When γ-lithium orthovanadate is calculated with r2SCAN meta-GGA, the shear modulus is 33.9 GPa, the Young's modulus E is 87.0 GPa, the Poisson's ratio is 0.28, the density ρ is 2.63 g/cm³, the bulk modulus is 65.6 GPa and the A^U is 0.28. We ran r2SCAN meta-GGA on NiCo (R-3m, No. 166) and found that its shear modulus is 99 GPa and its Young's modulus E is 260 GPa. Experimentally, NiCo (fcc, Fm-3m) has a shear modulus of 69.6 GPa and a Young's modulus of 183.4 GPa (tensile test). We ran r2SCAN meta-GGA on Al2AgCu (Cmcm, No. 63) and found that its shear modulus is 22.8 GPa, its Young's modulus E is 63.9 GPa, its Poisson's ratio is 0.40, its density ρ is 6.29 g/cm³, its bulk modulus is 101 GPa and its A^U is 1.3. When CaNi4In (F-43m) is calculated with r2SCAN meta-GGA, the shear modulus is 56.2 GPa, the Young's modulus E is 147 GPa, the Poisson's ratio is 0.31, the density ρ is 7.62 g/cm³, the bulk modulus is 126 GPa and the A^U is 0.12. When Hf2BSb (P6_3/mmc, No. 194) is calculated with r2SCAN meta-GGA, the shear modulus is 70.6 GPa, the Young's modulus E is 180 GPa, the Poisson's ratio is 0.27, the density ρ is 11 g/cm³, the bulk modulus is 131 GPa and the A^U is 0.46. When In4GeSe4 (Pa-3, No. 205) is calculated with r²SCAN+rVV10, the shear modulus is 16.7 GPa, the Young's modulus E is 42.9 GPa, the Poisson's ratio is 0.28, the density ρ is 5.68 g/cm³, the bulk modulus is 33.3 GPa and the A^U is 0.78. We ran r2SCAN meta-GGA on NiSi4P4 (P1, No. 1) and found that its shear modulus is 68.1 GPa, its Young's modulus E is 166 GPa, its Poisson's ratio is 0.22, its density ρ is 3.22 g/cm³, its bulk modulus is 97.3 GPa and its A^U is 0.53. When SmCuP2 (I4/mmm) is calculated with r2SCAN meta-GGA, the shear modulus is 69.1 GPa, the Young's modulus E is 171 GPa, the Poisson's ratio is 0.24, the density ρ is 6.51 g/cm³, the bulk modulus is 109 GPa and the A^U is 0.08.